Mo3 V1 [P4/mmm, #123] was studied in HSE06 hybrid DFT, where its volume of the conventional unit cell (4 atoms) equals 59.11 Å³.
Ca3SiSe [P3m1] was studied in r²SCAN+SOC, where its cell volume V equals 143.5 Å³ and its number of formula units Z equals 1.
Ge1 V7 [Pm-3, #200] was studied in DFT (PBEsol), where its unit cell volume equals 104.2 Å³ and its number of atoms in the cell equals 8.
Within r²SCAN+rVV10, Ag1 Bi2 K4 Pb1 [Pma2, #28] is found to have a cell volume V (16 atoms) of 595.2 Å³ and a volume per atom of 37.20 Å³.
Within r2SCAN meta-GGA, Cu1 Sc3 Te2 Y3 [P-62m, #189] is found to have a volume of the conventional unit cell (Z = 1) of 221.1 Å³ and a volume per atom of 24.57 Å³.
Within PET-OMat-S (machine-learned potential), Al1 N1 Ni1 Sc1 [P4/nmm, #129] is found to have a unit cell volume (8 atoms) of 104.2 Å³.
Be2 Hg2 Mg1 Te5 [R3m, #160] was studied in r2SCAN meta-GGA, where its unit cell volume (hexagonal axes, Z = 6) equals 1793 Å³.
3R-AgCrO2 was studied in MACE-MPA-0 (machine-learned potential) (remark: not the ground state), where its conventional cell volume (hexagonal axes) equals 152.3 Å³, its number of formula units Z equals 3 and its volume per atom equals 12.69 Å³.
Within SOGGA, Cd1 Hg1 S1 Te1 [Pmm2, #25] is found to have a cell volume (8 atoms) of 232.7 Å³.
Co3 Ni4 Ru1 [P4/mmm, #123] was studied in MACE-MPA-0 (machine-learned potential), where its volume of the unit cell equals 91.41 Å³ and its number of formula units Z equals 1.
Within r2SCAN meta-GGA, Ga1 O40 Ru1 Sn4 Ti14 [P-1, #2] is found to have a cell volume (Z = 1) of 646.8 Å³ and a volume per atom of 10.78 Å³.
Pd1 Ti8 Zn3 [P4/mmm, #123] was studied in r2SCAN meta-GGA, where its unit cell volume equals 192.5 Å³, its number of formula units Z equals 1 and its volume per atom equals 16.04 Å³.
C4 Ti5 W3 [R3m, #160] was studied in DFT (PBEsol), where its unit cell volume (hexagonal axes, Z = 3) equals 452.4 Å³ and its volume per atom equals 12.57 Å³.
Cd1 Hg2 [P6/mmm, #191] was studied in SevenNet-0 (machine-learned potential), where its unit cell volume (Z = 1) equals 77.65 Å³.
Mg1 Mo2 O6 [P2_1/c, #14] was studied in HSE06 hybrid DFT, where its volume of the unit cell equals 199.3 Å³, its number of formula units Z equals 2 and its volume per atom equals 11.07 Å³.
Within r²SCAN+rVV10, AuTlBr4 [C2/m] is found to have a unit cell volume (Z = 2) of 388.8 Å³.
Within DFT (PBE), KLiTa2O6 [Pmm2] is found to have a cell volume V (10 atoms) of 127.0 Å³.
Mg2 Pd2 Si1 [C2/c, #15] was studied in r2SCAN meta-GGA, where its cell volume (20 atoms) equals 334.0 Å³ and its volume per atom equals 16.70 Å³.
Within GFN1-xTB (tight binding), As1 In2 P1 [F-43m, #216] is found to have a unit cell volume (64 atoms) of 1743 Å³ and a volume per atom of 27.24 Å³.
Within r2SCAN meta-GGA, Al1 In1 N6 Sc4 [C2/m, #12] is found to have a unit cell volume (Z = 2) of 266.3 Å³.
Al6 Hf1 Sc3 Zn2 [R3m, #160] was studied in DFT (PBEsol), where its conventional cell volume (hexagonal axes) equals 616.3 Å³ and its number of formula units Z equals 3.
Cd1 Hg1 Te4 Zn2 [P-42m, #111] was studied in Stillinger-Weber (force field), where its unit cell volume equals 247.9 Å³ and its number of formula units Z equals 1.
Br2 Fr1 K1 [R-3m, #166] was studied in r2SCAN meta-GGA, where its unit cell volume (hexagonal axes) equals 520.7 Å³, its number of atoms in the cell equals 12 and its volume per atom equals 43.39 Å³.
Within HSEsol, La2 N6 Sr1 Ta2 [I4/mmm, #139] is found to have a volume of the conventional unit cell (Z = 2) of 329.8 Å³.
Within PET-MAD-S 1.6 (machine-learned potential), Mo1 N2 Ta1 [Pmn2_1, #31] is found to have a unit cell volume of 99.19 Å³, a number of atoms in the cell of 8 and a volume per atom of 12.40 Å³.
Within r²SCAN+rVV10, Ga1 Se2 Te1 [Pm, #6] is found to have a cell volume (Z = 2) of 232.5 Å³.
Within r2SCAN meta-GGA, Ge3 Mn1 Mo1 Nb1 Zr3 [P2_12_12_1, #19] is found to have a unit-cell volume of 640.8 Å³, a number of formula units Z of 4 and a volume per atom of 17.80 Å³.
Within DFT (PBEsol), Ag1 Al1 Pd7 [Imm2, #44] is found to have a cell volume V of 263.0 Å³ and a number of atoms in the cell of 18.
Al2 Li1 Ni1 [Fm-3m, #225] was studied in r²SCAN+rVV10, where its unit cell volume equals 197.8 Å³ and its number of atoms in the cell equals 16.
Fe2NiAl3 [P-3m1] was studied in EAM (force field), where its cell volume (Z = 1) equals 80.48 Å³ and its volume per atom equals 13.41 Å³.
Within r²SCAN+D3(BJ), Al3 C2 N1 Ti6 [Cm, #8] is found to have a unit-cell volume of 320.7 Å³ and a number of formula units Z of 2.
Within PET-OMat-S (machine-learned potential), B1 Co2 La1 Si1 [I4mm, #107] is found to have a volume of the unit cell (10 atoms) of 149.6 Å³ and a volume per atom of 14.96 Å³.